{"formula": "CdIn4Sb4S", "sg": "Cm", "xc": "the study of doping limits (r2SCAN+rVV10, against HSE06's band edges)", "p-type pinning energy relative to the VBM [eV]": -0.06, "CBM energy minus n-type Fermi-level pinning energy [eV]": -0.296}
{"formula": "CsSnI3", "sg": "Pnma", "xc": "the study of doping limits (r2SCAN, against HSE06's band edges)", "p-type pinning energy relative to the VBM [eV]": 0.16}
{"formula": "GeSi2", "sg": "P-6m2", "xc": "the study of doping limits (r2SCAN, against HSE06's band edges)", "p-type pinning energy relative to the VBM [eV]": -1.74, "CBM energy minus n-type Fermi-level pinning energy [eV]": -0.75}
{"formula": "Bi3Al5O12", "sg": "Ia-3d", "xc": "the study of doping limits (r2SCAN, against HSE06's band edges)", "p-type pinning energy relative to the VBM [eV]": 0.46, "CBM energy minus n-type Fermi-level pinning energy [eV]": 1.85}